Computed values

DFT-PBEsol gives LiNaAl2S4 (space group I-4) a lowest zone-centre optic mode frequency (negative when imaginary) of 106.1 1/cm, a mean electronic dielectric constant ε∞ of 4.246, a n_avg (long-wavelength limit, mean over directions) of 2.061 and a birefringence (ne − no) of 0.018.